Calculated properties

We ran r2SCAN on BaSr2H6 (Immm) and found that its formation energy is -0.61 eV per atom.
We ran PBEsol on TaTiMoS6 (P3m1) (remark: doubtful: it includes the strain energy of another functional's geometry) and found that its formation energy is -1.17 eV per atom.